## GeSiO4 (C2221)
DFT-PBE results
unit cell volume: 768.5 Å³
number of atoms in the cell: 48

## Ba2La2Ti4H3O9 (P6_3/mmc, hexagonal)
DFT-r2SCAN results
unit cell volume: 506.4 Å³
number of formula units Z: 2

## barium zirconate (R-3, rhombohedral)
MACE-MPA-0 (machine-learned potential) results
unit cell volume (hexagonal axes): 510.1 Å³
number of atoms in the cell: 30

## KTlCdGeTe4 (I222)
r²SCAN+rVV10 results
unit cell volume (16 atoms): 510.2 Å³
volume per atom: 31.89 Å³

## Fe2CoSi (R-3m, rhombohedral)
DFT-r2SCAN results
unit cell volume (hexagonal axes): 259.9 Å³
number of formula units Z: 6

## MgAl5 (P-62m)
AM05 results
unit cell volume (6 atoms): 102.3 Å³

## EuAgAs (P6_3/mmc, hexagonal)
SevenNet-0 (machine-learned potential) results
unit cell volume: 145.5 Å³
number of formula units Z: 2

## KNaTaNbO6 (F-43m)
MACE-MPA-0+D3(BJ) (machine-learned potential) results
unit cell volume (40 atoms): 511.4 Å³